I2 Mg1 O6 in P2₁
functional: DFT-r2SCAN
energy above hull: 0.0 meV/atom
cohesive energy: 3.34 eV/atom
density: 4.62 g/cm³
formation energy with spin-orbit coupling: -0.964 eV/atom

Ga2 Mn1 Pt2 Ti1 in P3̄m1
functional: DFT-r2SCAN
quadrupole coupling size (Mn): 21.4 MHz
highest NQR line (Mn): 6.43 MHz
field gradient Vzz (Ga): 8.94 ×10²¹ V/m²
field gradient's asymmetry (Ga): 0.00
quadrupole coupling size (Ga): 36.9 MHz
highest NQR line (Ga): 18.5 MHz

rock-salt ScSe, 300 K
functional: DFT-r2SCAN
frequency below which heat is carried (50%): 84 cm-1
frequency below which heat is carried (90%): 195 cm-1

Ba3 Ge6 N4 O9 in P3
functional: DFT-r2SCAN
powder d: 0.65 pm/V
largest d with pump and harmonic polarised alike: 0.90 pm/V
Miller ratio: 0.044 pm/V

Al1 In1 O4 Zn1 in Cmcm, (110) face, ZnAl termination above O
functional: DFT-r2SCAN
outer atoms move out from slab middle (Zn): -0.24 Å
outer atoms move out from slab middle (Al): -0.38 Å

Cl3 Ga1 Rb1 in P2₁/c
functional: r2SCAN+rVV10 shifted to the HSE06 gap
refractive index at long wavelengths: 1.68
electronic permittivity: 2.82
refractive index at 589 nm: 1.71
birefringence at long wavelengths: 0.010
birefringence at 589 nm: 0.009
Abbe number: 33

ZrPdIn in P63/mmc
functional: vdW-DF3-opt2
density of states within about 0.2 eV of the Fermi level: 0.519 states/eV per atom

Cd1 O6 Ti1 U1 in P3̄1c
functional: DFT-r2SCAN
quadrupole coupling size (Ti): 10.8 MHz
highest NQR line (Ti): 2.31 MHz
field gradient Vzz (O): -2.74 ×10²¹ V/m²
field gradient's asymmetry (O): 0.86
quadrupole coupling size (O): 1.70 MHz
highest NQR line (O): 0.459 MHz

Ba1 P3 in C2/m, hole transport
functional: HSE06+SOC
highest power factor over relaxation time (300 K): 17 ×10¹⁰ W/(m K² s)
highest power factor over relaxation time (600 K): 37 ×10¹⁰ W/(m K² s)
highest power factor over relaxation time (900 K): 46 ×10¹⁰ W/(m K² s)

orthorhombic-I ZrO₂
functional: r2SCAN+SOC
valence spin splitting: 0.00 meV
valence spin splitting coefficient α: 0.00 eV Å
conduction spin splitting: 0.00 meV
conduction spin splitting coefficient α: 0.00 eV Å

TaRuRhGe in I-4m2
functional: DFT-r2SCAN
quadrupole coupling size (Ru): 20.1 MHz
highest NQR line (Ru): 6.04 MHz
field gradient Vzz (Rh): -1.11 ×10²¹ V/m²
field gradient's asymmetry (Rh): 0.00
field gradient Vzz (Ge): 3.43 ×10²¹ V/m²
field gradient's asymmetry (Ge): 0.00

Al2 Ir3 Ti3 in P4/mmm
functional: DFT-r2SCAN
density: 10.80 g/cm³
energy above competing phases: 116 meV/atom
cohesive energy: 6.19 eV/atom
states at Fermi level: 0.45 per eV per atom

Al1 Ga2 N3 in Imm2, nickel-on-gallium substitution (Ni_Ga)
functional: r2SCAN with HSE06 band edges
transition level above valence band (+2/+1): 0.06 eV
transition level below conduction band (+2/+1): 3.70 eV
transition level above valence band (+1/0): 0.56 eV
transition level below conduction band (+1/0): 3.20 eV
transition level above valence band (0/-1): 2.31 eV
transition level below conduction band (0/-1): 1.45 eV

Al3 Ba3 In2 in P6₃/mmc
functional: DFT-r2SCAN
bulk modulus: 35 GPa

Ir2 Ti1 in C2/m
functional: DFT-r2SCAN
reflectance (450 nm): 62 %
reflectance (550 nm): 60 %
reflectance (633 nm): 58 %
reflectance (650 nm): 57 %

Fm-3m PbSe(100) on I-42d SiO2(001)
functional: r2SCAN+rVV10
shortest distance across: 2.25 Å